K3Tb2TmSe6 (C2/m) by r2SCAN+rVV10 shifted to the HSE06 gap (remark: 4f levels left out) -> onset of direct absorption at 1 per μm 3.53 eV, theoretical onset above band gap 0.83 eV, onset of direct absorption at 10 per μm 3.64 eV, direct absorption at 589 nm 0.00 per μm, efficiency of an ideal solar cell 0.5 μm thick by direct absorption 0.9 %
tetragonal BaCuTe2Se4 (I-42m, tetragonal) by r2SCAN+rVV10 -> plasma frequency 3.86 eV, rms Fermi velocity 6.15 ×10⁵ m/s, resistivity times mean free path 21.5 ×10⁻¹⁶ Ω m², lowest plasma frequency 1.34 eV, highest plasma frequency 4.63 eV, resistivity times mean free path along best axis 15.2 ×10⁻¹⁶ Ω m²
BaZnIn2Al (I-4m2) by DFT (r2SCAN) -> resistivity times mean free path along worst axis 25.8 ×10⁻¹⁶ Ω m²
Sc6CoAs2 (P-62m) by DFT (r2SCAN) -> mean Bader basin volume (Sc) 13.4 Å³, mean Bader basin volume (Co) 33.4 Å³, mean Bader basin volume (As) 31.7 Å³
a-GeO2 deposited on GaN by r2SCAN with hybrid band edges (remark: a learned potential made the glass) -> hole barrier 2.41 eV
B8 magnesium telluride by DFT (r2SCAN) -> lattice constant a 4.205 Å, lattice constant c 6.856 Å, density 4.804 g/cm³, mean distance to the nearest neighbour 2.972 Å [experiment: MgTe (wurtzite, P63mc): density 3.85 g/cm³]
orthorhombic Y2FeSbO7 (Imma, orthorhombic), temperature: 300, mass of: Y, mass: 10.0 by Boltzmann equation in r2SCAN, with Y's mass set to 10 -> mean width of the phonons, as a share of their frequency, at 300 K by the Boltzmann equation in r2SCAN, with one element's mass changed 8.19 %
orthorhombic Ca2Cu3O5(100) surface (Cmmm, orthorhombic), 7.7-Å-thick slab by hybrid DFT (HSE06) -> theoretical band gap 0.00 eV
tetragonal NaPuCl4 (P4/mmm, tetragonal) by r2SCAN+rVV10 -> magnetic moment 0.83 μB/atom
hexagonal ScTaN2 (P63/mmc, hexagonal) by DFT (r2SCAN) -> strain at the best match to AlN(0001) that keeps its symmetry 1.6 %, smallest cell that fits AlN(0001) within 2% 8 Å², strain at the best simple match to AlN(0001) that keeps its symmetry 1.6 %, strain at the best simple match to AlN(0001) 1.6 %
rhombohedral Sc2BiSe (R-3m, rhombohedral) by PET-MAD-S 1.6 (machine-learned potential) -> formation energy -1.31 eV/atom
monoclinic TiSn(PO4)2 (P21/m, monoclinic), at a temperature of 300 K by DFT (r2SCAN) -> median free path (heat carriers) 16 nm, median speed (heat carriers) 2.4 km/s, median lifetime (heat carriers) 5.9 ps
ZnMgO (Zn fraction 0.933) (P63mc, hexagonal), random-alloy phase by hybrid DFT (HSE06) -> theoretical band gap with spin-orbit coupling 2.66 eV, theoretical gap bowing 0.42 eV
triclinic CsCa(N3)3·H2O (P-1, triclinic), holes in the valence band by r2SCAN + spin-orbit coupling (remark: The holes are so heavy that they may hop rather than move in bands, which the calculation assumes) -> Seebeck coefficient at 900 K (doping 1e+18 per cm³) 838 μV/K, Seebeck coefficient at 900 K (doping 1e+19 per cm³) 639 μV/K, Seebeck coefficient at 900 K (doping 1e+20 per cm³) 441 μV/K, Seebeck coefficient at 900 K (doping 1e+21 per cm³) 247 μV/K
rhombohedral CdZn4Se5 (R3m, rhombohedral) by HSE06 + spin-orbit coupling -> undoped conductivity over relaxation time (a, 900 K) 5.9e-05 ×10¹⁸ per Ω m s, undoped conductivity over relaxation time (c, 900 K) 5e-05 ×10¹⁸ per Ω m s
rhombohedral Mn2S3 (manganese(III) sulfide) (R-3, rhombohedral), (0001) surface, terminated by a half-occupied layer of Mn over 3 S by DFT (r2SCAN) -> surface energy 0.46 J/m2
Li3PO4 (Pnma) by r2SCAN shifted to the HSE06 gap -> onset of direct absorption at 1 per μm 8.74 eV, theoretical onset above band gap 0.87 eV, onset of direct absorption at 10 per μm 9.24 eV, direct absorption at 589 nm 0.00 per μm, efficiency of an ideal solar cell 0.5 μm thick by direct absorption 0.0 %
PuSn2I6 (C2/m) by r2SCAN+rVV10 -> nearest neighbours (Sn–I) 3.18 Å, nearest neighbours (Pu–I) 3.20 Å
orthorhombic Hf3CP (Cmcm, orthorhombic) by DFT (r2SCAN) -> density 12.10 g/cm³, energy above competing phases -23 meV/atom, cohesive energy 7.15 eV/atom, states at Fermi level 0.34 per eV per atom
rhombohedral Ge6SiC (R3m, rhombohedral) by DFT (r2SCAN) -> theoretical band gap 0.00 eV
tetragonal Ti2W2CN(100) surface (I-4m2, tetragonal), 6.3-Å-thick slab by optPBE-vdW -> theoretical band gap 0.00 eV
V2WO8 (Cm), W on V's site, site 2a at 0.38 0 0.21 by r2SCAN with HSE06 band edges (remark: further charges may be stable) -> unpaired electrons (charge +1) 0.00, unpaired electrons (charge 0) 1
non-crystalline (Ta2O5)0.8(Y2O3)0.14(Al2O3)0.06 by r2SCAN+rVV10 (remark: a learned potential made the glass) -> mean Born charge (Al) 3.20 e, mean Born charge (O) -2.40 e, mean Born charge (Ta) 5.94 e, mean Born charge (Y) 4.20 e
orthorhombic CuSbOTe (Pbcm, orthorhombic) by DFT (r2SCAN) -> electrons per atom (filled shells, O 2p) 4.9, band centre from the Fermi level (filled shells, O 2p) -5.72 eV, electrons per atom (filled shells, Te 5s) 1.8, band centre from the Fermi level (filled shells, Te 5s) -11.82 eV, electrons per atom (filled shells, Te 5p) 4.6, band centre from the Fermi level (filled shells, Te 5p) -3.37 eV